DFT results

* orthorhombic Cu3Mo2O9 (Pnma), (102) surface plane: DFT (r2SCAN) (remark: may be polar) surface energy per unit area 0.4 J/m2
* hexagonal AuCu5 (P-62m), (10-10) surface plane, 15.6 Å film: r2SCAN+SOC (remark: doubtful: it includes the strain energy of another functional's geometry) surface energy per unit area 1.6 J/m2
* cubic SrMgLaIn (F-43m), (110) surface plane, 8.4 Å film: DFT (r2SCAN) surface energy per unit area 0.7 J/m2
* RbGeCl3 (Pna21), (110) surface: r2SCAN+rVV10 surface energy per unit area 0.1 J/m2
* rhombohedral W2B3 (R-3m), (01-12) surface plane: r2SCAN+rVV10 surface energy per unit area 3.6 J/m2
* monoclinic Sc6SiS5 (C2/m), (131) surface plane, outermost layer Sc6SiS5, subsurface Sc6SiS5: DFT (r2SCAN) surface energy per unit area 0.7 J/m2
* orthorhombic LaGeBi (Cmcm), (131) surface plane: r2SCAN+rVV10 surface energy per unit area 0.9 J/m2
* orthorhombic Ag2Hg (Immm), (031) surface plane: DFT (r2SCAN) surface energy per unit area 0.7 J/m2
* hexagonal cadmium selenide (P63mc), (21-30) surface plane: DFT (r2SCAN) surface energy per unit area 0.4 J/m2
* monoclinic GdTa3O9 (P21/m), (102) surface plane: DFT (r2SCAN) surface energy per unit area 1.1 J/m2
* tetragonal CaMg8Pd4 (I4/mmm), (321) surface plane: DFT (r2SCAN) surface energy per unit area 1.0 J/m2
* Sr5Al2As6 (Pbam), (110) surface, ending in Al over As: r2SCAN+rVV10 surface energy per unit area 0.9 J/m2
* NbPt2Zn (P4/mmm), (001) surface, ending in half a plane of Zn over Pt: DFT (r2SCAN) surface energy per unit area 1.8 J/m2
* CoNi2Si6 (C2/c), (33-1) surface, no spin: DFT (PBEsol) surface energy per unit area 1.6 J/m2
* monoclinic La2ZnO4 (C2/m), (001) surface plane, outermost layer O, subsurface La: DFT (r2SCAN) surface energy per unit area 0.6 J/m2
* cubic Cu12Al (Im-3), (100) surface plane: DFT (r2SCAN) surface energy per unit area 1.6 J/m2